{"compound": "Ca2CuO3", "space_group": "Immm", "method": "RPBE", "unit cell volume [Å³]": 159.5, "number of atoms in the cell": 12}
{"compound": "hexagonal Ir-Co compound Ir5Co", "space_group": "P-62m", "method": "MACE-MPA-0 (machine-learned potential)", "remark": "not the ground state", "unit cell volume [Å³]": 83.58, "number of atoms in the cell": 6}
{"compound": "La3LuO4Cl4", "space_group": "I4mm", "method": "DFT-HSE06", "unit cell volume (Z = 2) [Å³]": 454.1, "volume per atom [Å³]": 18.92}
{"compound": "sphalerite (ZnS)", "method": "optB88-vdW", "unit cell volume [Å³]": 160.4, "number of atoms in the cell": 8}
{"compound": "YScAlN3", "space_group": "Imm2", "method": "PET-OMat-S (machine-learned potential)", "unit cell volume [Å³]": 141.0, "number of formula units Z": 2}
{"compound": "orthorhombic LaMnO4(OH)2", "space_group": "F222", "method": "DFT-r2SCAN", "unit cell volume [Å³]": 517.6, "number of atoms in the cell": 40}
{"compound": "trigonal Nb-Mo-Ru compound Nb2MoRu9", "space_group": "P-3m1", "method": "DFT-r2SCAN", "unit cell volume [Å³]": 172.2, "number of formula units Z": 1, "volume per atom [Å³]": 14.35}
{"compound": "monoclinic RbVOBr4", "space_group": "C2", "method": "r2SCAN+D3(BJ)", "remark": "doubtful: two programs disagree under rev-vdW-DF2", "unit cell volume (Z = 2) [Å³]": 388.8, "volume per atom [Å³]": 27.77}
{"compound": "tetragonal La-Tl compound La3Tl2", "space_group": "P4/mbm", "method": "DFT-r2SCAN", "unit cell volume [Å³]": 341.1, "number of atoms in the cell": 10, "volume per atom [Å³]": 34.11}
{"compound": "orthorhombic Cd5Se3Te2", "space_group": "Immm", "method": "DFT-r2SCAN", "unit cell volume [Å³]": 501.1, "number of formula units Z": 2, "volume per atom [Å³]": 25.05}
{"compound": "tetragonal barium scandium arsenide BaSc2As2", "space_group": "I4/mmm", "method": "DFT-r2SCAN", "unit cell volume (10 atoms) [Å³]": 271.0, "volume per atom [Å³]": 27.10}
{"compound": "cubic Pt-Ni-Al compound PtNiAl2", "space_group": "Fm-3m", "method": "mBEEF", "unit cell volume (Z = 4) [Å³]": 206.7}